Computed values

- CuFe2Zr3 in P4/mmm: DFT (r2SCAN) mass density 7.38 g/cc
- Li63Al8N8 in P3m1: DFT (r2SCAN) mass density 0.86 g/cc, signed distance to the hull of all other phases (positive above) 10 meV atom⁻¹, cohesive energy 2.43 eV atom⁻¹, density of states at the Fermi energy 0.38 per eV per atom
- KNiO2 in Pbca: r2SCAN+U mass density 3.63 g/cc
- melt-quenched amorphous silicon tantalum hafnium oxide (Si0.37Ta0.34Hf0.29O2.17): r2SCAN+rVV10 (remark: a learned potential made the glass) ρ 5.83 g/cc
- PdCr2O6 in P2/m: DFT (r2SCAN) mass density 5.80 g/cc, cohesive energy 4.71 eV atom⁻¹, density of states at the Fermi energy 0.207 per eV per atom
- SrPt4P6 in R-3: DFT (r2SCAN) mass density 9.13 g/cc, signed distance to the hull of all other phases (positive above) 20 meV atom⁻¹, cohesive energy 4.99 eV atom⁻¹
- NiCo3U4 in R3: DFT (r2SCAN) mass density 15.94 g/cc, signed distance to the hull of all other phases (positive above) 25 meV atom⁻¹, cohesive energy 5.23 eV atom⁻¹, density of states at the Fermi energy 0.94 per eV per atom
- Sr2Sc2O5 in C2/m: DFT (r2SCAN) mass density 4.549 g/cc, ⟨dNN⟩ 2.169 angstrom, unit cell dimension a 11.52 angstrom, b 4.056 angstrom, c 6.541 angstrom, β (conventional cell) 124.5 degrees
- MgLiGe3N5 in P21/c, no spin: DFT (r2SCAN) mass density 4.70 g/cc, cohesive energy 4.41 eV atom⁻¹
- IrSbTe4 in Pc: r2SCAN+rVV10 mass density 8.33 g/cc, signed distance to the hull of all other phases (positive above) 58 meV atom⁻¹, cohesive energy 3.59 eV atom⁻¹, density of states at the Fermi energy 0.24 per eV per atom
- AuMn2Ti3 in P4/mmm: DFT (r2SCAN) mass density 8.10 g/cc, cohesive energy 4.23 eV atom⁻¹, density of states at the Fermi energy 0.77 per eV per atom
- Be8Si8Sb15As in C2: HSEsol mass density 4.86 g/cc, signed distance to the hull of all other phases (positive above) 32 meV atom⁻¹
- Sc2BiO5 in Amm2, no spin: r2SCAN+rVV10 mass density 5.45 g/cc, cohesive energy 5.94 eV atom⁻¹
- melt-quenched amorphous Te-Ge-Sb-As (31 at.% Ge, 23 at.% Sb and 8 at.% As, balance Te): r2SCAN+rVV10 (remark: a learned potential made the glass) ρ 5.633 g/cc, E 28.915 GPa, average coordination number 2.993, avg. bond length 2.711 angstrom, energy of formation ΔEf 0.074 eV atom⁻¹
- Bi2MnSc6 in P-62m: DFT (r2SCAN) mass density 5.76 g/cc
- a-Co-B-Hf-Fe (25 at.% B, 9 at.% Hf and 5 at.% Fe, balance Co): DFT (r2SCAN) (remark: a learned potential made the glass) ρ 9.220 g/cc, energy of formation ΔEf -0.087 eV atom⁻¹
- TiZnO3 in Ima2: DFT (r2SCAN) mass density 4.85 g/cc, signed distance to the hull of all other phases (positive above) 38 meV atom⁻¹, cohesive energy 5.56 eV atom⁻¹; vs observed: TiZnO3 (R-3): density = 5.12 g/cm³ (298 K)
- W3Te2Se4 in C2/c: r2SCAN+rVV10 mass density 9.19 g/cc, signed distance to the hull of all other phases (positive above) 25 meV atom⁻¹, cohesive energy 4.98 eV atom⁻¹
- CaBe2N2 in I4/mcm: DFT (r2SCAN) mass density 2.73 g/cc, signed distance to the hull of all other phases (positive above) -92 meV atom⁻¹, cohesive energy 5.13 eV atom⁻¹
- melt-quenched amorphous tantalum niobium zirconium gallium oxide (Ta0.59Nb0.22Zr0.1Ga0.09O2.36): r2SCAN+rVV10 (remark: a learned potential made the glass) ρ 6.374 g/cc, E 87.520 GPa, mean cationic coordination number ⟨CN⟩ 5.590, avg. bond length 1.977 angstrom, energy of formation ΔEf -2.963 eV atom⁻¹
- SnO in Cmcm: r2SCAN+rVV10 mass density 6.20 g/cc, signed distance to the hull of all other phases (positive above) 238 meV atom⁻¹, cohesive energy 4.38 eV atom⁻¹; vs observed: SnO (P4/nmm): density = 6.3 g/cm³, cohesive energy = 837.1 kJ/mol (standard enthalpy of atomisation at 298 K)
- ZnLiSCl in R3m: DFT (r2SCAN) mass density 2.87 g/cc, signed distance to the hull of all other phases (positive above) 69 meV atom⁻¹, cohesive energy 3.28 eV atom⁻¹
- GeOsS in P212121: r2SCAN+rVV10 mass density 10.29 g/cc, signed distance to the hull of all other phases (positive above) -31 meV atom⁻¹, cohesive energy 5.58 eV atom⁻¹
- NiMn3As4 in P2/m: DFT (r2SCAN) mass density 6.71 g/cc